Computed values

When trigonal Rb2TeO3 (P-3) is calculated with r2SCAN, the CBM effective mass is 1.20 m0.
When cubic PdPtAgIn (F-43m) is calculated with r2SCAN, the mean Bader charge on palladium atoms is -0.27 e, the mean Bader charge on platinum atoms is -0.71 e, the mean Bader charge on silver atoms is 0.12 e and the mean Bader charge on indium atoms is 0.86 e.
When cubic Al4Sb3As (P-43m) is calculated with HSE06+SOC, the intrinsic S at 600 K is -367 μV/K and the intrinsic S at 900 K is -224 μV/K.
When AgAl2 (I4/mcm) is calculated with RPBE, the oxygen adsorption energy calculated with the RPBE functional is -1.332 eV.
We ran r2SCAN+rVV10 on triclinic C16H16CuN2O5 (P-1) and found that its single-crystal elastic constant C45 is 6.6 GPa, its single-crystal elastic constant C46 is -2.4 GPa and its single-crystal elastic constant C56 is -0.5 GPa.
We ran r2SCAN+rVV10 on rhombohedral Cs3Ac3PuS8 (R-3m) and found that its E_hull is 43 meV per atom, its E_coh per atom is 4.90 eV atom⁻¹, its density is 4.91 g/cc and its E_form (SOC) is -2.093 eV atom⁻¹.
We ran r2SCAN on La2Mo3O12 (C2/c) and found that its Pugh ratio (K/G) is 2.04, its v_l is 4.49 km/s, its shear wave velocity is 2.44 km/s, its average sound speed v_avg is 2.73 km/s, its T_D is 328 K and its minimum phonon thermal conductivity is 0.85 W m-1 K-1.
When monoclinic Mg2B2O5 is calculated with r2SCAN, the Fröhlich coupling constant α for electrons is 2.05, the E_b (electron polaron) is 179 meV, the polaronic electron mass is 0.72 m0 and the averaged LO-phonon energy E_LO is 85 meV.
When tetragonal Ni2Pd4CuAu (P4/mmm) is calculated with r2SCAN, the net spin moment is 0.33 μ_B/atom.
We ran HSE06 on monoclinic K3CeTh2Se6 (C2/m) and found that its calculated band-gap energy is 0.00 eV.
We ran r2SCAN with HSE06 band edges on F at the S position in monoclinic Y3ONS2 (C2/m) (Wyck. 4i, x/a = 0.22, y/b = 0, z/c = 0.15) (remark: further charges may be stable) and found that its charge-state transition level (1+/0) under the CBM is 0.07 eV.
When trigonal Be3CdZn2Se6 (P3m1) is calculated with r2SCAN+D3(BJ)-ATM, the reciprocal of the direction-averaged inverse hole effective mass is 0.508 m0.
When Sc2V4Ga3C3 (C2/c) is calculated with r2SCAN, the occupation n_3d per Sc atom is 1.9, the occupied Sc 3d band center relative to the Fermi level is -2.56 eV, the occupation n_3d per V atom is 3.8, the occupied V 3d band center relative to the Fermi level is -2.59 eV, the occupation n_4s per Ga atom is 1.1 and the occupied Ga 4s band center relative to the Fermi level is -7.10 eV.
When tetragonal MgVGe (P4/nmm) is calculated with r2SCAN, the mean atoms-in-molecules (AIM) basin volume for Mg is 6.4 Å^3, the mean atoms-in-molecules (AIM) basin volume for V is 13.4 Å^3 and the mean atoms-in-molecules (AIM) basin volume for Ge is 31.2 Å^3.
We ran r2SCAN on triclinic NaZn2(HPO4)(PO4) (P-1) and found that its ε_inf is 2.45, its ionic part of the relative permittivity is 3.23, its refractive index is 1.56, its optical anisotropy Δn is 0.035, its sub-bandgap reflectance is 0.048 and its electronic polarizability α_e is 13.9 Å³ per formula unit.
When the (10-11) surface of Li2NbF6 (P-31m) (ending in F over F and Li) is calculated with r2SCAN, the energy of filled surface states above the top of the valence band is 0.22 eV and the isotropic surface stress f (tensile positive) is 0.3 N/m.
We ran r2SCAN on Mg4MnN4 (P-1) and found that its shear modulus is 60.6 GPa, its E is 158 GPa, its Poisson's ratio (μ) is 0.30, its density is 3.37 g/cc, its hydrostatic bulk modulus is 132 GPa and its A_U is 0.83.
When hexagonal LiNbTe2 (P63/mmc) is calculated with LDA (VWN), the calculated smallest direct gap is 1.010 eV.
We ran HSE06+SOC on holes in orthorhombic MgTa2N4 (Cmcm) and found that its absolute Seebeck coefficient S(T = 900 K) at doping level N = 1e+18 cm⁻³ is 612 μV/K, its absolute Seebeck coefficient S(T = 900 K) at doping level N = 1e+19 cm⁻³ is 418 μV/K, its absolute Seebeck coefficient S(T = 900 K) at doping level N = 1e+20 cm⁻³ is 247 μV/K and its absolute Seebeck coefficient S(T = 900 K) at doping level N = 1e+21 cm⁻³ is 141 μV/K.
We ran r2SCAN on B-Ta2O5 and found that its hole Fröhlich mass is 4.3 m0 and its electron Fröhlich mass is 2.8 m0.
When Cd5Te4S (R3m) is calculated with the study of doping limits (r2SCAN+rVV10, against HSE06's band edges), the E_CBM − E_pin for n-type doping is -0.58 eV and the p-type dopability limit above the valence band edge is -0.24 eV.
When BiGaTe (Pm) is calculated with r2SCAN+rVV10, the occupation n_6s per Bi atom is 1.8, the centroid of the occupied Bi 6s PDOS (E_VBM = 0) is -10.38 eV, the occupation n_6p per Bi atom is 3.1, the centroid of the occupied Bi 6p PDOS (E_VBM = 0) is -2.02 eV, the occupation n_4s per Ga atom is 1.2 and the centroid of the occupied Ga 4s PDOS (E_VBM = 0) is -6.48 eV.
Experimentally, MgO (NaCl type, Fm-3m) has a zone-centre LO phonon of 718 cm⁻¹. We ran r2SCAN on h-MgO and found that its ν of the strongest IR band is 506 1/cm, its intensity of the strongest infrared line is 640 km/mol, its total intensity of the IR-active modes is 1049 km/mol and its maximum polar-mode LO frequency ω_LO is 718 1/cm.
We ran r2SCAN on rhombohedral Ca2Au3Sn2 (R-3m) and found that its L* is 82, its CIE a* is -1, its CIE 1976 b* coordinate is -1 and its C*_ab is 1.
When hexagonal Y2BiTe (P63/mmc) is calculated with r2SCAN+rVV10, the density is 7.02 g/cc, the ΔE vs. competing phases is 10 meV per atom, the E_coh per atom is 4.79 eV atom⁻¹ and the density of states at the Fermi energy is 0.52 per eV per atom.
When hexagonal Nb3CoAl3Ge2 (P-62m) is calculated with r2SCAN, the L* is 80, the CIE a* is -1, the CIE 1976 b* coordinate is 7 and the C*_ab is 7.
We ran r2SCAN on orthorhombic LaZnIn2 (Cmcm) and found that its ρλ along the worst axis is 26.6 ×10⁻¹⁶ Ω m².
We ran r2SCAN+rVV10 on orthorhombic SrGa2Te2Se2 (Cccm) and found that its Sr RMS displacement per axis at 0 K is 0.050 angstrom, its Ga RMS displacement per axis at 0 K is 0.045 angstrom, its Te RMS displacement per axis at 0 K is 0.041 angstrom and its Se RMS displacement per axis at 0 K is 0.046 angstrom.
We ran r2SCAN with HSE06 band edges on Ga on In2AsP(001) (remark: this method failed a lab check: a barrier's change between two contacts on one III–V crystal; this method failed a lab check: a barrier's change between two nitrides or other such compounds on Si or Ge) and found that its n-SBH is 0.0839 eV and its p-SBH is 0.667 eV.
We ran r2SCAN on Pd5Pt2Au (C2/m) and found that its net spin moment is 0.14 μ_B/atom.
When Ti7MoC4 (R3m) is calculated with r2SCAN, the length of lattice vector a is 6.058 angstrom and the lattice parameter c is 14.78 angstrom.
When monoclinic FeRuP4 (P2/m) (at a temperature of 300 K) is calculated with r2SCAN, the 100 × F_cubic/F_harmonic at classical thermal displacements is 11, the four-phonon share of heat-carrying phonon scattering in per cent is 3 and the coherence contribution to lattice thermal conductivity in percent is 0.00.